First-principles data

* AgBe3AlO5 [R3m]: DFT-r2SCAN calculated density 4.75 g/cm^3, energy relative to the most stable decomposition products 17 meV per atom, energy of cohesion 5.85 eV atom⁻¹
* BiCu24As7S32 [P-42m]: HSEsol calculated density 4.74 g/cm^3, energy relative to the most stable decomposition products 14 meV per atom
* Pd2GeO6 [C2/m]: r2SCAN and r2SCAN+rVV10 highest longitudinal-optic (LO) polar mode frequency 664 1/cm
* CaAl2Si2-type BaCd2As2 [P-3m1], O on As's site, in the growth that favours it most: r2SCAN+rVV10 with HSE06 band edges (remark: further charges may be stable) ΔEf(q = +1) with the Fermi energy at the VBM 1.30 eV, ΔEf(q = 0) with the Fermi energy at the VBM 1.92 eV, ΔEf(q = -1) with the Fermi energy at the VBM 2.36 eV
* CuMnZrS4 [Imma], T/K = 300: DFT-r2SCAN (remark: metallic, and in good metals electrons carry most of the heat; the lattice part leaves out scattering by electrons, so may be too high) intragrain lattice thermal conductivity along a for a grain size of 100 nm 2.4 W/(m K), single-grain lattice thermal conductivity κl (b axis, 100 nm grain) 1.9 W/(m K), lattice thermal conductivity κL of an individual 100 nm crystallite along the c axis 1.5 W/(m K)
* Hf2Co2Ga [P4/mbm]: DFT-r2SCAN formation energy per atom -0.36 eV atom⁻¹
* MoCu3 [Fm-3m]: DFT-HSE06 volume per atom 12.7 Å³ per atom
* carbon bisulfide (CS2) [P42/mnm], at 4 GPa: HSE06+D3 volume per atom 20.9 Å³ per atom
* lead bromoiodide (PbIBr) [Pnma], I-site vacancy (V_{I}): r2SCAN+rVV10 with HSE06 band edges (remark: further charges may be stable) zero-phonon line for hole capture in charge state 0 2.40 eV, relaxation energy for hole capture in charge state 0 1.12 eV, mean phonon energy Eph for capture of a hole by the 0 charge state 7 meV, lower bound on the electron–phonon coupling strength (Huang–Rhys S) for hole capture at defect charge 0 163.5, classical hole capture barrier (q = 0) 0.36 eV, PL band maximum ħω_max for radiative capture of a VBM hole in charge state 0 1.27 eV
* Ag1.8Cu0.2ZnSnS4 [I-42m], statistically disordered mixed crystal: DFT-HSE06 computed bandgap bowing coefficient b 0.63 eV
* Ba2AgTeO6 [Fm-3m]: DFT-r2SCAN Ag 4d contribution to N(EF) in states per eV per Ag atom 1.16, Ba 5d contribution to N(EF) in states per eV per Ba atom 0.011, Te 5s contribution to N(EF) in states per eV per Te atom 0.004, Te 5p contribution to N(EF) in states per eV per Te atom 0.043, O 2p contribution to N(EF) in states per eV per O atom 0.25
* ZnInGa [C2/m]: DFT-r2SCAN plasma energy ħω_p 7.62 eV, rms Fermi velocity ⟨v_F²⟩^(1/2) 11.7 ×10⁵ m/s, ρλ 10.6 ×10⁻¹⁶ Ω m², ωp,min 6.50 eV, max. plasma freq. 8.37 eV, ρλ product along the best axis 9.04 ×10⁻¹⁶ Ω m²
* TaMoCo4 [F-43m]: DFT-r2SCAN average QTAIM charge of Ta 1.10 e, average QTAIM charge of Mo 0.26 e, average QTAIM charge of Co -0.34 e
* HfO2/crystalline W3Hf interface, with 7 O/nm² at the interface: DFT-r2SCAN (remark: a learned potential made the glass) metal work function after separation from the dielectric 4.717 eV, unrelaxed work of separation 2.736 J m-2
* Ba2SrB2O6 [C2/m]: SevenNet-0 (machine-learned potential) arithmetic mean of the Voigt and Reuss shear moduli 29.82 GPa, aggregate Young's modulus Y (VRH) 77.94 GPa, Poisson's ratio (Hill) 0.307, polycrystalline longitudinal sound velocity 4.745 km/s, S-wave velocity of the polycrystalline material 2.504 km/s, Debye temperature from elastic wave velocities 336.2 K
* FrCuCl3 [C2/c]: DFT-HSE06 computed band-gap energy 2.73 eV
* barium disilicate (BaSi2O5) [C2/c], N substituting for O (N_{O}), 8f site at (0.24, 0.44, 0.78): r2SCAN with HSE06 band edges emission FWHM at 300 K for electron capture in charge state 0 0.86 eV
* LaPd2GaSi [P4/nmm]: DFT-r2SCAN 11 component of the elastic stiffness tensor in Voigt notation 175 GPa, 12 component of the elastic stiffness tensor in Voigt notation 70.5 GPa, 13 component of the elastic stiffness tensor in Voigt notation 109 GPa, 33 component of the elastic stiffness tensor in Voigt notation 150 GPa, 44 component of the elastic stiffness tensor in Voigt notation 52.0 GPa, 66 component of the elastic stiffness tensor in Voigt notation 19.6 GPa
* CsAu(N3)4 [C2/c]: DFT-HSE06 computed Eg (direct) 2.73 eV, computed band gap including spin-orbit coupling 2.67 eV, computed min. direct gap (incl. SOC) 2.76 eV
* MnFe2Co4Pd2 [P3m1]: DFT-PBEsol formation energy per atom 0.13 eV atom⁻¹
* Be(NO3)2·4H2O [I-42d]: r2SCAN+rVV10 compression modulus 26 GPa
* Pd7CuSb2 [I4/mmm]: DFT-r2SCAN mean Bader atomic volume of palladium 17.5 Å3, mean Bader atomic volume of copper 11.7 Å3, mean Bader atomic volume of antimony 18.7 Å3
* Cu4AgSn [C2]: DFT (LDA) (remark: doubtful: it includes the strain energy of another functional's geometry) formation energy per atom 0.06 eV atom⁻¹
* KAlH4P4O14 [P-1], holes: HSE06 + spin-orbit coupling thermopower S with 1e+18 carriers/cm³ at 300 K 736 μV/K, thermopower S with 1e+19 carriers/cm³ at 300 K 538 μV/K, thermopower S with 1e+20 carriers/cm³ at 300 K 341 μV/K, thermopower S with 1e+21 carriers/cm³ at 300 K 149 μV/K
* Fe3As [Pm-3m]: DFT-PBEsol (remark: without LO-TO splitting) highest optical phonon frequency at Γ 257 1/cm
* AgTeO4 [C2/c]: DFT-HSE06 computed Eg (direct) 1.77 eV, computed band gap including spin-orbit coupling 1.74 eV
* BaMnGa3 [Pm-3m]: SCAN maximum on-site magnetic moment 2.26 μ_B, magnetic polarization J 0.00 T, abs(P(EF)) 0.00 %, lowest energy among non-FM spin configurations, referenced to FM -230 meV per magnetic atom
* CaLaRuCu [Amm2]: vdW-DF-C09 lowest Γ-point phonon frequency excluding acoustic modes (imaginary reported as negative) 87.85 1/cm
* FrKSnS3 [C2/m]: r2SCAN+rVV10 centroid of the occupied S 3p PDOS (E_VBM = 0) -1.22 eV
* MoSe2 (0001) on CuScO2 (10-10): r2SCAN+rVV10 with HSE06 band edges barrier height for holes going from MoSe2 to CuScO2 0.44 eV, barrier height for electrons going from CuScO2 to MoSe2 -1.81 eV
* Zn2HfO4(010) slab [Pbam], d_slab = 9.6 Å: SevenNet-0 (machine-learned potential) surface formation energy 0.39 J m-2
* Ba2RuO5 [I4mm]: DFT-HSE06 computed band-gap energy 2.02 eV